DFT results

Crystal & Space group & Functional & Result \\
\hline
Zr4Co2AsP & Pm & r²SCAN & elastic stiffness C46 6.5 GPa \\
Ca$_2$MgNi$_3$As$_4$ (calcium magnesium nickel arsenide) & P$\bar{4}$m2, No. 115 & r²SCAN & elastic stiffness C11 136 GPa; elastic stiffness C12 62.0 GPa; elastic stiffness C13 69.0 GPa; elastic stiffness C33 153 GPa; elastic stiffness C44 49.8 GPa; elastic stiffness C66 32.8 GPa \\
RbAuBr$_3$ (rubidium gold bromide) & C2/m, No. 12 & r2SCAN+rVV10 & elastic stiffness C44 7.4 GPa; elastic stiffness C55 11.3 GPa; elastic stiffness C66 6.5 GPa; elastic stiffness C15 2.8 GPa; elastic stiffness C25 -7.1 GPa; elastic stiffness C35 0.0 GPa \\
PbNi(SeO$_3$)$_2$ & Cmc2$_1$, No. 36 & r2SCAN+U & elastic stiffness C11 160 GPa; elastic stiffness C12 53.9 GPa; elastic stiffness C13 44.6 GPa; elastic stiffness C22 127 GPa; elastic stiffness C23 41.0 GPa; elastic stiffness C33 78.1 GPa \\
GaPSe$_2$S$_2$ & C2, No. 5 & r2SCAN+rVV10 & elastic stiffness C44 30.2 GPa; elastic stiffness C55 22.9 GPa; elastic stiffness C66 32.4 GPa; elastic stiffness C15 -4.4 GPa; elastic stiffness C25 -1.5 GPa; elastic stiffness C35 -2.1 GPa \\
AgBi2F8 & C2/m & r²SCAN & elastic stiffness C46 23.8 GPa \\
La$_4$Y$_3$ScS$_8$ (lanthanum yttrium scandium sulfide) & R$\bar{3}$m, No. 166 & r²SCAN & elastic stiffness C11 149 GPa; elastic stiffness C12 43.4 GPa; elastic stiffness C13 77.4 GPa; elastic stiffness C33 124 GPa; elastic stiffness C44 72.8 GPa; elastic stiffness C14 -30.2 GPa \\
C11H13ClN2O & P-1 & r2SCAN+rVV10 & elastic stiffness C24 0.2 GPa; elastic stiffness C25 3.7 GPa; elastic stiffness C26 -2.5 GPa; elastic stiffness C34 2.5 GPa; elastic stiffness C35 4.3 GPa; elastic stiffness C36 0.5 GPa \\
MnTiVSe4 & Cm & r2SCAN+U and PBEsol+U & elastic stiffness C46 -2.7 GPa \\
K$_2$Cu$_3$P$_4$O$_{12}$F$_4$ & P2$_1$/c, No. 14 & r²SCAN & elastic stiffness C44 22.0 GPa; elastic stiffness C55 19.9 GPa; elastic stiffness C66 27.5 GPa; elastic stiffness C15 14.2 GPa; elastic stiffness C25 0.2 GPa; elastic stiffness C35 2.6 GPa \\
Ag2FeGeSe4 & Pmn21 & r²SCAN & elastic stiffness C11 77.5 GPa; elastic stiffness C12 38.6 GPa; elastic stiffness C13 32.6 GPa; elastic stiffness C22 76.1 GPa; elastic stiffness C23 44.5 GPa; elastic stiffness C33 94.0 GPa \\
ErZrSb & I4/mmm & r²SCAN & elastic stiffness C11 119 GPa; elastic stiffness C12 70.9 GPa; elastic stiffness C13 52.2 GPa; elastic stiffness C33 172 GPa; elastic stiffness C44 44.3 GPa; elastic stiffness C66 62.5 GPa \\
Sr$_2$Y$_2$Si$_2$O & I4/mmm, No. 139 & r²SCAN & elastic stiffness C11 140 GPa; elastic stiffness C12 42.5 GPa; elastic stiffness C13 24.9 GPa; elastic stiffness C33 96.5 GPa; elastic stiffness C44 35.4 GPa; elastic stiffness C66 62.4 GPa \\
Ba$_7$Fe$_6$S$_{14}$ (barium iron sulfide) & C2/c, No. 15 & r2SCAN+rVV10 & elastic stiffness C11 59.5 GPa; elastic stiffness C12 31.0 GPa; elastic stiffness C13 31.0 GPa; elastic stiffness C22 74.5 GPa; elastic stiffness C23 31.5 GPa; elastic stiffness C33 81.8 GPa \\
C$_{10}$H$_{12}$O$_4$ & P$\bar{1}$, No. 2 & r2SCAN+rVV10 & elastic stiffness C11 30.4 GPa; elastic stiffness C12 6.1 GPa; elastic stiffness C13 22.0 GPa; elastic stiffness C22 18.0 GPa; elastic stiffness C23 5.1 GPa; elastic stiffness C33 30.7 GPa \\
Sc$_2$ZrFeCu$_2$Al$_3$ & Amm2, No. 38 & r²SCAN & elastic stiffness C11 158 GPa; elastic stiffness C12 83.5 GPa; elastic stiffness C13 84.1 GPa; elastic stiffness C22 156 GPa; elastic stiffness C23 80.0 GPa; elastic stiffness C33 159 GPa \\
TiMo$_3$As$_4$ (titanium molybdenum arsenide) & Pm, No. 6 & r²SCAN & elastic stiffness C46 -1.3 GPa \\
Mg-Rh-Ga compound MgRh$_3$Ga$_2$ & P4/mmm, No. 123 & r²SCAN & elastic stiffness C11 300 GPa; elastic stiffness C12 125 GPa; elastic stiffness C13 114 GPa; elastic stiffness C33 275 GPa; elastic stiffness C44 92.7 GPa; elastic stiffness C66 98.1 GPa \\
La$_8$As$_3$Se$_5$ & R$\bar{3}$m, No. 166 & r2SCAN+rVV10 & elastic stiffness C11 126 GPa; elastic stiffness C12 38.7 GPa; elastic stiffness C13 56.7 GPa; elastic stiffness C33 105 GPa; elastic stiffness C44 61.4 GPa; elastic stiffness C14 -25.7 GPa \\
SmZrF$_7$ (samarium zirconium fluoride) & P2$_1$, No. 4 & r²SCAN & elastic stiffness C46 2.8 GPa \\
Y-Ag-Sn compound Y$_3$AgSn$_3$ & C2/m, No. 12 & r²SCAN & elastic stiffness C11 129 GPa; elastic stiffness C12 45.9 GPa; elastic stiffness C13 31.0 GPa; elastic stiffness C22 119 GPa; elastic stiffness C23 60.5 GPa; elastic stiffness C33 127 GPa \\
Mn$_2$Ni$_4$Zn$_2$C (manganese nickel zinc carbide) & I4/mmm, No. 139 & r²SCAN & elastic stiffness C11 272 GPa; elastic stiffness C12 83.9 GPa; elastic stiffness C13 129 GPa; elastic stiffness C33 256 GPa; elastic stiffness C44 93.8 GPa; elastic stiffness C66 92.6 GPa \\
K$_6$MnS$_4$ (potassium manganese sulfide) & P6$_3$mc, No. 186 & r2SCAN+rVV10 and HSE06 & elastic stiffness C11 45.9 GPa; elastic stiffness C12 19.9 GPa; elastic stiffness C13 18.0 GPa; elastic stiffness C33 34.1 GPa; elastic stiffness C44 13.5 GPa \\
LiBaB$_3$S$_6$ & Cc, No. 9 & r²SCAN & elastic stiffness C44 6.6 GPa; elastic stiffness C55 5.9 GPa; elastic stiffness C66 17.6 GPa; elastic stiffness C15 6.6 GPa; elastic stiffness C25 0.5 GPa; elastic stiffness C35 -0.1 GPa \\